Formula  Space group  Method  Result
CaPdAuBi  F4̄3m  DFT-r2SCAN  average volume of calcium atoms by Bader partitioning 12.8 Å^3; average volume of palladium atoms by Bader partitioning 22.9 Å^3; average volume of gold atoms by Bader partitioning 25.6 Å^3; average volume of bismuth atoms by Bader partitioning 25.5 Å^3
Mg₃MnH₇  P6₃/mmc  DFT-r2SCAN  average volume of magnesium atoms by Bader partitioning 5.8 Å^3; average volume of manganese atoms by Bader partitioning 12.1 Å^3; average volume of hydrogen atoms by Bader partitioning 9.4 Å^3
TlCoBr₄  P1̄  r2SCAN+U+rVV10  average volume of thallium atoms by Bader partitioning 25.9 Å^3; average volume of cobalt atoms by Bader partitioning 14.5 Å^3; average volume of bromine atoms by Bader partitioning 38.4 Å^3
CuNi5Br12  C2/m  r2SCAN+U+rVV10  average volume of copper atoms by Bader partitioning 11.3 Å^3; average volume of nickel atoms by Bader partitioning 11.0 Å^3; average volume of bromine atoms by Bader partitioning 30.0 Å^3
hexagonal Mo₅Si₃  -  DFT-r2SCAN  average volume of molybdenum atoms by Bader partitioning 14.8 Å^3; average volume of silicon atoms by Bader partitioning 13.8 Å^3
Ca₂Mg₅Si₈O₂₂F₂  C2/m  DFT-r2SCAN  average volume of calcium atoms by Bader partitioning 11.7 Å^3; average volume of magnesium atoms by Bader partitioning 4.5 Å^3; average volume of silicon atoms by Bader partitioning 2.8 Å^3; average volume of oxygen atoms by Bader partitioning 15.6 Å^3; average volume of fluorine atoms by Bader partitioning 15.0 Å^3
Y₂GeO₄(CO₃)  P1̄  DFT-r2SCAN  average volume of yttrium atoms by Bader partitioning 12.3 Å^3; average volume of germanium atoms by Bader partitioning 7.8 Å^3; average volume of carbon atoms by Bader partitioning 2.9 Å^3; average volume of oxygen atoms by Bader partitioning 13.7 Å^3
Au₁₂Zn₆In  R3̄  DFT-r2SCAN  average volume of gold atoms by Bader partitioning 19.3 Å^3; average volume of zinc atoms by Bader partitioning 11.7 Å^3; average volume of indium atoms by Bader partitioning 15.5 Å^3
CaIrSn  P4/nmm  DFT-r2SCAN  average volume of calcium atoms by Bader partitioning 14.7 Å^3; average volume of iridium atoms by Bader partitioning 23.5 Å^3; average volume of tin atoms by Bader partitioning 31.1 Å^3
MgInVCl₆  C2  r2SCAN+U+rVV10  average volume of magnesium atoms by Bader partitioning 5.4 Å^3; average volume of indium atoms by Bader partitioning 30.2 Å^3; average volume of vanadium atoms by Bader partitioning 9.4 Å^3; average volume of chlorine atoms by Bader partitioning 31.0 Å^3
In4GaSn2  R-3m  DFT-r2SCAN  average volume of indium atoms by Bader partitioning 26.8 Å^3; average volume of gallium atoms by Bader partitioning 23.0 Å^3; average volume of tin atoms by Bader partitioning 30.3 Å^3
Y₅Sc₄Pt₄  I4/m  DFT-r2SCAN  average volume of yttrium atoms by Bader partitioning 18.7 Å^3; average volume of scandium atoms by Bader partitioning 13.9 Å^3; average volume of platinum atoms by Bader partitioning 38.2 Å^3
Y₃In₂Al₄  C2/m  DFT-r2SCAN  average volume of yttrium atoms by Bader partitioning 17.2 Å^3; average volume of indium atoms by Bader partitioning 31.9 Å^3; average volume of aluminum atoms by Bader partitioning 21.3 Å^3
CaRu6As4  P-6m2  DFT-r2SCAN  average volume of calcium atoms by Bader partitioning 12.2 Å^3; average volume of ruthenium atoms by Bader partitioning 15.8 Å^3; average volume of arsenic atoms by Bader partitioning 15.4 Å^3
Sr₂ZrMoO₆  P2₁/c  r2SCAN+U  average volume of strontium atoms by Bader partitioning 16.2 Å^3; average volume of zirconium atoms by Bader partitioning 9.8 Å^3; average volume of molybdenum atoms by Bader partitioning 10.4 Å^3; average volume of oxygen atoms by Bader partitioning 13.6 Å^3
BaLaGa  P4/nmm  DFT-r2SCAN  average volume of barium atoms by Bader partitioning 35.3 Å^3; average volume of lanthanum atoms by Bader partitioning 29.2 Å^3; average volume of gallium atoms by Bader partitioning 45.9 Å^3